Computed values

With r2SCAN with HSE06 band edges, we obtain for Mo_As in monoclinic BaZn2(AsO4)2 [P2_1/c, monoclinic] (site 4e at 0.45 0.7 0.07) a zero-phonon transition energy for hole capture by the q = 0 defect of 4.27 eV, a Franck-Condon shift dFC for capture of a hole by a center of charge 0 of 1.12 eV, a mean phonon energy of the q → q + 1 hole-capture transition with q = 0 of 78 meV, a lower limit on the Huang–Rhys factor for hole capture by a center of charge 0 of 14.4, a classical activation energy for non-radiative capture of a hole by the defect with charge 0 of 2.21 eV and a vertical emission energy for radiative hole capture by the 0 state of 3.15 eV.